Simulation summary

CaGe2O5 [Pbam], Ca vacancy; r²SCAN with HSE06 band edges; emission width at 300 K (electron capture at charge -1): 0.71 eV
YLaTe2 [R-3m]; r²SCAN+rVV10; reflectance (450 nm): 11 %; reflectance (550 nm): 22 %; reflectance (633 nm): 37 %; reflectance (650 nm): 39 %
MnCoS4 [P21/c]; r2SCAN; mean Bader basin volume (Co): 9.6 Å³; mean Bader basin volume (Mn): 9.1 Å³; mean Bader basin volume (S): 16.7 Å³
AuLa5 [P4/mmm]; r2SCAN; elastic constant (C11): 63.0 GPa; elastic constant (C12): 13.7 GPa; elastic constant (C13): 24.5 GPa; elastic constant (C33): 48.7 GPa; elastic constant (C44): 26.0 GPa; elastic constant (C66): 7.7 GPa
Sc3AlB [Pm-3m], (110) surface; r2SCAN; work function: 2.86 eV
Sr5Se4Te [I4/m]; r2SCAN; static dielectric constant: 10.9
NbTa3Ti4Ga4O24 (010) surface [Pm]; r²SCAN+rVV10; surface energy: 1.29 J/m2
AgMnF4·4H2O [P21/m]; r²SCAN+U+rVV10; site moments (Mn): 3.37 μB
GdNO5H2 [P21]; r²SCAN+rVV10; exfoliation energy: 50.6 meV/Å²; exfoliation energy: 65 meV/atom; exfoliation energy without relaxing the layer: 61.8 meV/Å²; layer ionisation energy: 8.58 eV
C10H8CuN2O6V2 [P-1]; r²SCAN+rVV10; shear modulus: 12.6 GPa; Young's modulus: 32.6 GPa; Poisson ratio: 0.29; density: 2.32 g/cm³; hydrostatic bulk modulus: 24.0 GPa; universal anisotropy index: 2.6
Ir2LaBa3O9 [C2/c]; r2SCAN; formation energy: -2.31 eV/atom
HgSbP [P3m1]; r²SCAN+rVV10; states at the Fermi level per eV per atom of its element (Hg 5d): 0.009; states at the Fermi level per eV per atom of its element (Sb 5s): 0.047; states at the Fermi level per eV per atom of its element (Sb 5p): 0.26; states at the Fermi level per eV per atom of its element (P 3p): 0.25